Simulation summary

Task: estimate the GFN1-xTB (tight binding) result for Ge3C in P3m1, trigonal.
Answer: volume of the unit cell 147.6 Å³ and number of atoms in the cell 8

Task: estimate the PBEsol+D3 result for LaFCl2 in P6_3/mmc, hexagonal.
Answer: cell volume 180.8 Å³ and number of atoms in the cell 8

Q: What does PBEsol give for Mg2Cd2TeSe3 in Fmm2?
A: The conventional cell volume is 916.5 Å³ and the number of atoms in the cell is 32.

Q: What does PBE+D3(BJ) give for Sn5MgO6 in Pm, monoclinic?
A: The unit-cell volume (Z = 1) is 209.5 Å³.

Q: What does r2SCAN give for CdHg2Cu2Te5 in R3m?
A: The cell volume V (hexagonal axes, Z = 3) is 922.9 Å³.

Task: estimate the EAM (force field) result for TaNi3Pd3Al in Fmm2.
Answer: conventional cell volume (Z = 8) 898.2 Å³

Task: estimate the r2SCAN result for Cu3Au-type Ir3Hf.
Answer: cell volume V 61.25 Å³ and number of formula units Z 1

Q: What does r2SCAN+U give for Mg8Mo16O31N in Cm?
A: The cell volume (112 atoms) is 1353 Å³.